DFT results

Formula & Symmetry & Theory & Result \\
\hline
BaScSb & I4/mmm & r2SCAN+rVV10 & E$_f$ -1.0 eV per atom \\
K2Zr(BO3)2 & R-3m & HSE & calculated smallest valence-to-conduction band separation at the same k-point 5.30 eV \\